According to r2SCAN, B1 N2 U2 (I4/mmm) has a net magnetic moment μ of 0.00 Bohr magnetons per atom.

At the PBE level, H1 Li3 S1 (P6₃/mmc) shows a net magnetic moment μ of 0.00 Bohr magnetons per atom.

According to HSE06, BaB2O3F2 (P31m) has a net magnetic moment μ of 0.00 Bohr magnetons per atom.

According to r2SCAN+U, Fe1 Li3 Mo1 O5 (P1̄) has a net magnetic moment μ of 0.00 Bohr magnetons per atom.

At the r2SCAN+D4 level, LiBiSe2 (Fdd2) shows a net magnetic moment μ of 0.00 Bohr magnetons per atom.

At the r2SCAN level, Al4 Sc1 Ta1 (F4̄3m) shows a net magnetic moment μ of 0.00 Bohr magnetons per atom.

At the r2SCAN level, LaPtP (P-6m2) shows a net magnetic moment μ of 0.00 Bohr magnetons per atom.

According to r2SCAN, TlV3O8 (P21/m) has a net magnetic moment μ of 0.00 Bohr magnetons per atom.

At the r2SCAN level, Cr1 Pt2 Rh1 (P3₁21) shows a net magnetic moment μ of 0.60 Bohr magnetons per atom.

At the r2SCAN+rVV10 level, Cs3 I5 Zn1 (I4/mcm) shows a net magnetic moment μ of 0.00 Bohr magnetons per atom.

According to vdW-DF-cx, Lu2 Te6 Tl1 (I4/mmm) has a net magnetic moment μ of 0.00 Bohr magnetons per atom.

At the PBE level, Ag2 Ce1 Ru1 (P4/nmm) shows a net magnetic moment μ of 0.00 Bohr magnetons per atom.

At the r2SCAN level, F4 H3 Li1 (Cmc2₁) shows a net magnetic moment μ of 0.00 Bohr magnetons per atom.

At the r2SCAN level, MgAl2H8 (Immm) shows a net magnetic moment μ of 0.00 Bohr magnetons per atom.

At the r2SCAN+rVV10 level, O1 Pd1 Ti3 (Pm3̄m) shows a net magnetic moment μ of 0.20 Bohr magnetons per atom.

According to r2SCAN, Cs1 O8 P2 Ru1 (P3̄m1) has a net magnetic moment μ of 0.00 Bohr magnetons per atom.